DFT results

DFT-HSE06 predicts that Ag4CuSi [P4/mmm] has a unit cell volume (Z = 1) of 111.2 Å³.
r2SCAN+U predicts that K$_{13}$Fe$_{4}$O$_{17}$ [I$\bar{4}$, No. 82] has a volume of the unit cell of 1302 Å³ and a number of atoms in the cell of 68.
DFT-PBE predicts that T′-neodymium copper oxide [I4/mmm, No. 139] has a unit cell volume of 195.7 Å³ and a number of atoms in the cell of 14.
DFT-PBEsol predicts that Ni$_{3}$InSn$_{3}$ [Cm, No. 8] has a unit-cell volume (14 atoms) of 244.6 Å³ and a volume per atom of 17.47 Å³.
DFT-r2SCAN gives Al2SSeTe [P1, triclinic] a unit cell volume (Z = 1) of 133.9 Å³ and a volume per atom of 26.77 Å³.
DFT-r2SCAN predicts that CrPt$_{4}$Ga$_{2}$ [Ibam, No. 72] has a unit cell volume (28 atoms) of 424.8 Å³ and a volume per atom of 15.17 Å³.
MACE-MPA-0 (machine-learned potential) predicts that silicon ditelluride [I4/mcm, No. 140] has a unit cell volume (Z = 4) of 315.8 Å³.
DFT-r2SCAN gives MnFeNiSi [F$\bar{4}$3m, No. 216] a unit-cell volume (16 atoms) of 178.2 Å³.
MACE-MPA-0 (machine-learned potential) predicts that MnCo$_{7}$ [Cmm2, No. 35] has a unit cell volume (Z = 2) of 175.7 Å³.
DFT-PBEsol predicts that KLi2Ag2NBr2 [R-3m] has a unit cell volume (hexagonal axes, 24 atoms) of 469.9 Å³.
DFT-PBEsol predicts that ordered K$_{0.5}$Na$_{0.5}$AlTe$_{2}$ [I422, No. 97] has a unit cell volume (16 atoms) of 473.3 Å³.
DFT-r2SCAN predicts that MnNi$_{3}$ [I4/mmm, No. 139] has a unit-cell volume of 179.6 Å³ and a number of atoms in the cell of 16.